Simulation summary

## CaAuGa (1 0 0) (Pnma), top layer Ca, then Ga
r²SCAN results
surface energy: 1.0 J/m²

## Y₂VO₅ (C2/c)
r²SCAN+U results
density: 4.57 g/cm³
energy above competing phases: 68 meV/atom

## LaMnIrGe₂ (I4̄m2)
r²SCAN results
mean Bader basin volume (La): 21.2 Å³
mean Bader basin volume (Mn): 12.6 Å³
mean Bader basin volume (Ir): 23.0 Å³
mean Bader basin volume (Ge): 18.7 Å³

## MgMnCoPt (P4₂/mmc)
r²SCAN results
remark: doubtful
volume: 14 Å³ per atom

## Ag(C₄H₄N₂)(NO₂) (C2/c)
r²SCAN + spin-orbit coupling results
undoped Seebeck coefficient (900 K): -440 μV/K

## olivine-type Mg₂GeS₄
r²SCAN results
electron Frohlich coupling: 1.30
electron polaron binding: 60 meV
electron polaron mass: 0.74 m_e
hole Frohlich coupling: 1.79
hole polaron binding: 83 meV
hole polaron mass: 1.6 m_e

## Mg₄CoO₅ (P1̄)
HSE06 results
sizes of the largest moments within atomic spheres (Co): 2.63 μB

## CdBO₂(OH) (P2₁/c)
r²SCAN results
field gradient Vzz (B): 2.68 ×10²¹ V/m²
field gradient's asymmetry (B): 0.26
quadrupole coupling size (B): 2.63 MHz
highest NQR line (B): 1.33 MHz

## BaSr2Al9 (R-3m)
r²SCAN results
remark: metallic, and in good metals electrons carry most of the heat
bulk over shear modulus: 1.54
longitudinal sound speed: 5.49 km/s
transverse sound speed: 3.24 km/s
mean sound speed: 3.59 km/s
Debye temperature: 378 K
minimum lattice thermal conductivity: 0.83 W/(m K)

## K₂BaMo₂O₈ (R3̄m), p-type transport
HSE06 + spin-orbit coupling results
remark: The holes are so heavy that they may hop rather than move in bands, which the calculation assumes
Seebeck coefficient at 900 K (doping 1e+18 per cm³): 864 μV/K
Seebeck coefficient at 900 K (doping 1e+19 per cm³): 665 μV/K
Seebeck coefficient at 900 K (doping 1e+20 per cm³): 467 μV/K
Seebeck coefficient at 900 K (doping 1e+21 per cm³): 272 μV/K

## BaP₂ (P2₁/m)
r²SCAN results
volume: 30 Å³ per atom

## Hg₂Zn₂STe₂Se (Pm)
r²SCAN results
mean distance from the Hg site to its 4 nearest neighbours: 2.730 Å

## Sr₆ScCr(BO₃)₆ (R3̄)
r²SCAN+U results
highest phonon frequency: 1356 cm-1
highest longitudinal phonon frequency at gamma: 1340 cm-1
mean phonon frequency: 482 cm-1
Debye temperature of the mean phonon frequency: 924 K
widest phonon gap: 251 cm-1
zero point energy: 89.6 meV/atom

## stannite Cu₂CdSnTe₄
r²SCAN+rVV10 results
formation energy: -0.2 eV per atom

## Sc₄GaAl₃ (R3̄m)
r²SCAN results
electrons per atom (filled shells, Al 3p): 2.3
band centre from the Fermi level (filled shells, Al 3p): -2.77 eV

## wurtzite-stannite Cu₂CdSiSe₄
r²SCAN, an upper bound results
depth of the polar well: 240.3 meV per atom

## Cu(110) on Mg₃P₂(110)
r²SCAN+rVV10 with HSE06 band edges results
remark: this method failed a lab check: a barrier's change between two metals on one substrate
electron barrier: 0.306 eV
hole barrier: 1.93 eV

## wurtzite InN (P63mc)
r²SCAN + spin-orbit coupling results
remark: The undoped crystal's own electrons and holes change the coefficient by 10 μV/K or more up to 10¹⁹ per cm³ at 300 K, up to 10²⁰ at 600 K and up to 10²⁰ at 900 K, and the second set's often at heavier doping and lower temperature too. Those values, of which some even have their sign reversed, hang on the gap, and on giving electrons and holes the same relaxation time. r2SCAN usually makes a gap too narrow. HSE06 gives these bands a gap of 0.68 eV
undoped Seebeck coefficient (300 K): -102 μV/K
undoped Seebeck coefficient (600 K): -89 μV/K
undoped Seebeck coefficient (900 K): -83 μV/K

## MgSi₀.₇₅Ge₀.₂₅P₂ (I4̄2d), random mixed crystal
HSE06 results
calculated band gap with spin-orbit coupling: 2.01 eV
calculated gap bowing: 0.08 eV

## Ce₂ONTe (I4̄m2)
r²SCAN results
nearest neighbours (Ce–N): 2.31 Å
nearest neighbours (Ce–O): 2.31 Å
nearest neighbours (Ce–Te): 3.52 Å

## MnFe₆Ga₆ (Immm)
r²SCAN results
net magnetic moment: 1.3 μB per atom

## Mg(AsF6)2 (P-1)
r²SCAN+rVV10 results
elastic constant (C45): 4.1 GPa
elastic constant (C46): -1.3 GPa
elastic constant (C56): -4.2 GPa

## SrSn₃S₄ (Pm)
r²SCAN+rVV10 and r²SCAN results
remark: signs depend on the cell's orientation
piezoelectric strain coefficient (d11): -7.7 pC/N
piezoelectric strain coefficient (d12): 2.6 pC/N
piezoelectric strain coefficient (d13): 2.4 pC/N
piezoelectric strain coefficient (d15): -13.1 pC/N
piezoelectric strain coefficient (d24): -20.4 pC/N
piezoelectric strain coefficient (d26): -1.8 pC/N

## PbHf₀.₂₅Sn₀.₇₅O₃/KNbO₃ heterojunction on a (001) PbHf₀.₂₅Sn₀.₇₅O₃ substrate
a dielectric-dependent hybrid + spin-orbit coupling results
hole barrier from the first layer into the second: 0.222 eV
calculated first layer's gap: 3.796 eV
calculated second layer's gap: 2.732 eV

## zincblende gallium monoarsenide, Te incorporated on the As sublattice (Te_As)
HSE06 results
net spin moment (charge +1): 0 μB

## CuMg2Se6 (P21/c)
r²SCAN+rVV10 results
formation energy: -0.7 eV per atom

## LiSr3TcO6 (R-3c)
r²SCAN shifted to the HSE06 gap results
onset of direct absorption at 10 per μm: 1.78 eV
efficiency of an ideal solar cell 0.5 μm thick by direct absorption: 21.4 %

## Rb₂AlPu₃O₁₂ (R3̄m)
r²SCAN shifted to the HSE06 gap results
refractive index at long wavelengths: 2.18
electronic permittivity: 4.76
refractive index at 589 nm: 2.44
birefringence at long wavelengths: 0.188
birefringence at 589 nm: 0.487
onset of direct absorption at 1 per μm: 2.39 eV

## inverse spinel magnesium orthostannate (Imma), O vacancy (V_O), Wyckoff position 8h (0, 0.02, 0.24)
HSE06 results
remark: further charges may be stable
transition level above valence band (+2/+1): 2.55 eV
transition level below conduction band (+2/+1): 1.92 eV
transition level above valence band (+1/0): 2.79 eV
transition level below conduction band (+1/0): 1.68 eV

## Rh₁₀SnPb (Cmmm), 2/2 superlattice
PET-OMat-S (machine-learned potential) results
volume: 15 Å³ per atom

## Be₂GeSiN₄ (I4̄2m), temperature: 300
Boltzmann equation in PET-MAD, on a structure that the potential relaxed and DFT didn't results
share of the lattice thermal conductivity that is tunnelling between modes at 300 K by the Boltzmann equation in a learned potential: 0.19 %
share of the heat-carrying phonons' scattering that is by four-phonon collisions at 300 K by the Boltzmann equation in a learned potential: 1.5 %
free path beyond which half of the heat is carried at 300 K by the Boltzmann equation in a learned potential: 220.0 nm
lattice thermal conductivity along a at 300 K by the Boltzmann equation in a learned potential: 99.33 W/(m K)
lattice thermal conductivity along b at 300 K by the Boltzmann equation in a learned potential: 99.33 W/(m K)
lattice thermal conductivity along c at 300 K by the Boltzmann equation in a learned potential: 65.97 W/(m K)

## kotoite (trimagnesium diborate), C incorporated on the O sublattice (C_O), Wyckoff position 4g (0.25, 0.68, 0), chemical potential limit giving the lowest defect formation energy
r²SCAN with HSE06 band edges results
remark: further charges may be stable
formation energy with Fermi level in mid gap: 3.96 eV